First-principles data

We ran rev-vdW-DF2 on a neutral Hf vacancy (site 5 of 5) in HfSSe [P3m1] (45-atom cell, from the pure elements) and found that its defect formation energy is 7.26 eV.
When neutral V_Au in Sc2Mg2Cu2AuZn [P-4m2] (in the gold-rich limit) is calculated with r²SCAN, the defect formation energy is 2.08 eV.
We ran r2SCAN+rVV10 on neutral V_Ga (site 2 of 4) in Ga4AlSb5 [Cm] (30-site supercell, all Δμ = 0 relative to the elemental phases) (remark: doubtful: it includes the strain energy of another functional's geometry) and found that its defect formation energy is 2.29 eV.
When neutral Pt_W in WPt5 [R32] (supercell of 24 atoms, under platinum-rich conditions) is calculated with r²SCAN, the defect formation energy is -0.15 eV.
When neutral Al_Ni (next to 3 Al and 9 Ni) in nickel monoaluminide (NiAl) [P-3m1] (supercell of 54 atoms, under aluminum-rich conditions) is calculated with PBEsol, the defect formation energy is -1.20 eV.
We ran r2SCAN+D3(BJ) on neutral V_S (site 4 of 8) in TaWMo2S8 [Pm] (24-site supercell, all Δμ = 0 relative to the elemental phases) and found that its defect formation energy is 3.72 eV.
We ran r2SCAN+rVV10 on a neutral Te vacancy in stannite Cu2ZnSiTe4 [I-42m] (Te-rich) and found that its defect formation energy is 2.69 eV.
When neutral H_i in BaAlP2O8 [P-3m1] (36-site supercell, all Δμ = 0 relative to the elemental phases) is calculated with PBEsol, the defect formation energy is -1.50 eV.
We ran PET-OMAD-S (machine-learned potential) on neutral V_Cl in ScHCl [R-3m] (24-site supercell, all Δμ = 0 relative to the elemental phases) (remark: doubtful: it includes the strain energy of another functional's geometry) and found that its defect formation energy is 3.79 eV.
We ran r2SCAN+D3(BJ) on neutral V_Ag in Pd2AgCuIn [R3m] (35-site supercell, all Δμ = 0 relative to the elemental phases) (remark: doubtful: it includes the strain energy of another functional's geometry) and found that its defect formation energy is 1.60 eV.
We ran r2SCAN+rVV10 on neutral V_Y (site 2 of 2) in Y2Sc5InN8 [R3m] (48-site supercell, all Δμ = 0 relative to the elemental phases) (remark: doubtful: it includes the strain energy of another functional's geometry) and found that its defect formation energy is 9.27 eV.
We ran HSE06 on neutral Y_Zn in Y4ZnN3 [P6_3/mmc] (48-site supercell, all Δμ = 0 relative to the elemental phases) (remark: doubtful: it includes the strain energy of another functional's geometry) and found that its defect formation energy is 1.32 eV.
When neutral Sc_Ba (site 1 of 2) in Ba3Sc2BiO9 [P-3m1] (30-site supercell, all Δμ = 0 relative to the elemental phases) is calculated with vdW-DF3-opt1 (remark: doubtful: it includes the strain energy of another functional's geometry), the defect formation energy is -1.67 eV.
When a neutral Zr vacancy in ZrSnO4 [Cmmm] (Zr-rich) is calculated with r²SCAN, the defect formation energy is 17.11 eV.
When neutral B_i in TaMo2RuGe8 [Pm] (24-site supercell, all Δμ = 0 relative to the elemental phases) is calculated with PBEsol, the defect formation energy is 2.04 eV.
We ran HSE06 on neutral C_i in ZrRh2Cu [P4/mmm] (32-site supercell, all Δμ = 0 relative to the elemental phases) (remark: doubtful: it includes the strain energy of another functional's geometry) and found that its defect formation energy is -0.82 eV.